Calculated properties

Within DFT (r2SCAN), lanthanum platinum oxide (La4PtO8) (Cmmm) is found to have a unit cell volume (26 atoms) of 377.0 Å³ and a volume per atom of 14.50 Å³.
YGaGe2 (P4/mmm) was studied in r2SCAN+rVV10, where its unit cell volume equals 77.89 Å³ and its number of formula units Z equals 1.
strontium iridium germanide (SrIrGe3) (I4mm) was studied in DFT (r2SCAN), where its unit cell volume (10 atoms) equals 202.5 Å³.
Within vdW-DF2, titanium germanide (Ti2Ge) (P-62m) is found to have a unit cell volume of 155.9 Å³ and a number of atoms in the cell of 9.